Calculated properties

We ran r²SCAN+rVV10 shifted to the HSE06 gap on CsEuAsS₃ [P2₁/c, #14] and found that its n (λ = 589 nm, E nearly ⊥ bc) is 2.43, its n at 589 nm along the indicatrix axis 7° from the crystallographic c axis is 2.74 and its refractive index along the b axis at 589 nm is 2.84.
When YGaS₃ [Ama2, #40] is calculated with r²SCAN+rVV10 and r²SCAN, the dimensionless Fröhlich coupling strength for electrons is 1.53, the binding energy of the electron polaron is 62 meV, the polaron mass for electrons is 0.98 m₀, the Fröhlich α (holes) is 2.14, the h⁺ polaron binding energy is 90 meV and the polaron effective mass m_p* (holes) is 2.4 m₀.
When ordered AlAs₀.₂Sb₀.₈ [R3m, #160] (under 2 GPa pressure) is calculated with PET-MAD-S 1.6 (machine-learned potential), the cell volume per atom is 27.2 Å³ per atom.
When Sc2Rh3Ir3B4 [P2/m] is calculated with r2SCAN meta-GGA, the net magnetization is 0.00 μB/atom.
When Cu(O₂)F₃ [P2/m, #10] is calculated with r²SCAN+rVV10, the formation energy relative to the convex hull is 26 meV/atom, the energy of cohesion is 3.21 eV atom⁻¹ and the mass per unit volume is 3.51 g/cm³.
When Ru₂IrGa₃ [P4/mmm, #123] is calculated with r2SCAN meta-GGA, the small-sphere absorption in water over the 400–700 nm range is 16 μm²/μm³ and the small-sphere absorption in water over the 700–1350 nm range is 11 μm²/μm³.
When Ca2MgSi2 [P4/mbm] is calculated with r2SCAN meta-GGA, the ρλ along the worst axis is 31.6 ×10⁻¹⁶ Ω m² and the current spin polarisation P is 10 %.
We ran r²SCAN+rVV10 on Cs₂PbI₃Cl [Immm, #71] and found that its calculated E_g is 2.22 eV.
We ran r2SCAN meta-GGA on BaCuGe [Pnma, #62] and found that its imaginary part of the interband dielectric function at 0.5 eV is 14, its imaginary part of the interband dielectric function at 0.75 eV is 14, its imaginary part of the interband dielectric function at 1 eV is 19, its imaginary part of the interband dielectric function at 1.25 eV is 13, its imaginary part of the interband dielectric function at 1.5 eV is 12 and its imaginary part of the interband dielectric function at 2 eV is 13.
When CrRu3Si3 [Pnma] (double counting: fixed, bands: pbesol, kelvin: 600) is calculated with PBEsol+DMFT at 600 K with a fixed double counting, paramagnetic, the E_g (DMFT, paramagnetic) is 0.0 eV, the long-time local moment from DMFT is 2.38 Bohr magnetons and the equal-time local moment from DMFT is 2.91 Bohr magnetons.
When TiPt2Zn3 [C2/m] is calculated with r2SCAN meta-GGA, the bulk modulus K is 166 GPa.
When Bi₃CuO₆ [Cmc2₁, #36] is calculated with r2SCAN meta-GGA, the K is 88.3 GPa.